Computed values

- Co2AuSe4 (#227): r²SCAN D(E_F) with spin-orbit interaction 0.41 per eV per atom
- Hf2Cr4Ge5 (Ibam): r²SCAN D(E_F) with spin-orbit interaction 0.56 per eV per atom
- Nb2CrIr9 (P4/mmm): r²SCAN D(E_F) with spin-orbit interaction 0.56 per eV per atom, E_coh (SOC) 6.65 eV atom⁻¹
- Ti2MnPtC (#123): r²SCAN D(E_F) with spin-orbit interaction 0.75 per eV per atom, E_coh (SOC) 5.77 eV atom⁻¹
- Fe3PtP8 (P2/m): r²SCAN D(E_F) with spin-orbit interaction 0.14 per eV per atom, E_coh (SOC) 4.27 eV atom⁻¹
- TaFeNiRu (#47): r²SCAN D(E_F) with spin-orbit interaction 0.47 per eV per atom, E_coh (SOC) 5.91 eV atom⁻¹
- Pt2Cu5Au (I4/mmm): r²SCAN D(E_F) with spin-orbit interaction 0.32 per eV per atom
- HfPtAl (P-62c): r²SCAN D(E_F) with spin-orbit interaction 0.40 per eV per atom, E_coh (SOC) 6.05 eV atom⁻¹
- Y3TeO7 (Cmcm): r²SCAN D(E_F) with spin-orbit interaction 0.15 per eV per atom
- PtCu7 (Fm-3m): r²SCAN D(E_F) with spin-orbit interaction 0.25 per eV per atom, E_coh (SOC) 4.14 eV atom⁻¹
- TaNiPd2 (#139): r²SCAN D(E_F) with spin-orbit interaction 0.38 per eV per atom
- Ti4CoIr3 (#139): r²SCAN D(E_F) with spin-orbit interaction 0.67 per eV per atom, E_coh (SOC) 6.11 eV atom⁻¹
- Sc2Ir3Al9 (C2/c): r²SCAN D(E_F) with spin-orbit interaction 0.33 per eV per atom, E_coh (SOC) 5.14 eV atom⁻¹
- NiMnI6 (#12): r²SCAN+U+rVV10 D(E_F) with spin-orbit interaction 0.54 per eV per atom
- Y4SbAs2Se (#10): r²SCAN+rVV10 D(E_F) with spin-orbit interaction 0.22 per eV per atom
- Ca2In5Sn (Pbam): r²SCAN D(E_F) with spin-orbit interaction 0.46 per eV per atom